DFT results

FrPaZrTe5 (Pmma)
functional: r2SCAN+rVV10
cell volume V (16 atoms): 563.5 Å³

Sc2O2Se (P-3m1)
functional: r2SCAN
conventional cell volume: 71.60 Å³
number of atoms in the cell: 5

Ag2CuSbTe4 (I-42m)
functional: PET-OMat-S (machine-learned potential)
volume of the conventional unit cell (16 atoms): 512.0 Å³
volume per atom: 32.00 Å³

LiZnAsO4 (I-4)
functional: r2SCAN
unit cell volume (14 atoms): 179.0 Å³
volume per atom: 12.79 Å³